Formula & Symmetry & Theory & Theoretical band gap E$_g$ [eV] \\
\hline
tetragonal ordered In$_{0.25}$Ga$_{0.5}$Al$_{0.25}$As & I$\bar{4}$ & GW (G0W0@PBEsol) & 1.3 \\